First-principles data

Within r²SCAN+rVV10, TbCsS2 (R-3m) is found to have a constant-volume heat capacity at 50 K of 37.2 J/(mol K), a constant-volume heat capacity at 100 K of 66.8 J/(mol K), a constant-volume heat capacity at 200 K of 88.4 J/(mol K), a constant-volume heat capacity at 298 K of 94.4 J/(mol K), a constant-volume heat capacity at 600 K of 98.4 J/(mol K) and a constant-volume heat capacity at 1000 K of 99.2 J/(mol K).

Fe7PtN2 (Fm-3m) was studied in r²SCAN, where its energy above the convex hull equals 11 meV atom⁻¹, its energy of cohesion equals 4.94 eV per atom, its DOS(EF) equals 0.38 per eV per atom, its Sommerfeld parameter γ from the bare DOS at EF equals 8.9 mJ/(mol K²), its ρ_calc equals 9.14 g/cm^3 and its formation energy per atom including spin-orbit coupling equals -0.139 eV per atom.

Within PBEsol+DMFT, Fe4Co (C2/m) is found to have a coefficient of the T-linear term in the electronic heat capacity of 39.500 mJ/(mol K²).

Within r²SCAN, Y2CuSn3 (Fmmm) is found to have an energy above the convex hull of 155 meV atom⁻¹, an energy of cohesion of 4.16 eV per atom, a DOS(EF) of 0.32 per eV per atom, a Sommerfeld parameter γ from the bare DOS at EF of 4.56 mJ/(mol K²), a ρ_calc of 6.75 g/cm^3 and a formation energy per atom including spin-orbit coupling of -0.506 eV per atom.

MnTi4 (I4/m) (double counting: fixed, bands: r2scan, kelvin: 600) was studied in r²SCAN+DMFT at 600 K with a fixed double counting, where its share of the density of states projected onto magnetic ions at the poorer gap edge in dynamical mean-field theory (0 if there is no gap or a wide band sets it) equals 0.00 % and its electronic heat capacity coefficient by DMFT equals 14.0 mJ/(mol K²).

CrVTi (I4mm) was studied in r²SCAN, where its energy above the convex hull equals 60 meV atom⁻¹, its energy of cohesion equals 4.23 eV per atom, its DOS(EF) equals 0.91 per eV per atom, its Sommerfeld parameter γ from the bare DOS at EF equals 6.42 mJ/(mol K²) and its ρ_calc equals 5.77 g/cm^3.

Within r²SCAN, GaMn2N (C2/m) is found to have an energy above the convex hull of 37 meV atom⁻¹, an energy of cohesion of 3.94 eV per atom, a DOS(EF) of 0.42 per eV per atom, a Sommerfeld parameter γ from the bare DOS at EF of 3.96 mJ/(mol K²) and a ρ_calc of 6.71 g/cm^3.

amorphous Zr-Ti-Si (18 at.% Ti and 7 at.% Si, balance Zr) was studied in r²SCAN (remark: a learned potential made the glass; some cells are partly ordered), where its Fermi-level density of states equals 1.1 per eV per atom and its bare electronic specific heat coefficient equals 3.2 ×10⁻⁴ k_B/K per atom.